{"formula": "non-crystalline CoCrB (atomic ratio Co:Cr:B = 57:30:13)", "xc": "DFT-r2SCAN", "remark": "a learned potential made the glass; this method failed its lab check", "lattice component of the thermal conductivity at 300 K [W/m·K]": 0.90}
{"formula": "non-crystalline FeZrB (atomic ratio Fe:Zr:B = 71:11:18)", "xc": "DFT-r2SCAN", "remark": "a learned potential made the glass; this method failed its lab check", "lattice component of the thermal conductivity at 300 K [W/m·K]": 0.79}
{"formula": "amorphous Fe60Co24P16", "xc": "DFT-r2SCAN", "remark": "a learned potential made the glass; this method failed its lab check", "lattice component of the thermal conductivity at 300 K [W/m·K]": 0.88}
{"formula": "non-crystalline CoZrB (atomic ratio Co:Zr:B = 73:7:20)", "xc": "DFT-r2SCAN", "remark": "a learned potential made the glass; this method failed its lab check", "lattice component of the thermal conductivity at 300 K [W/m·K]": 0.87}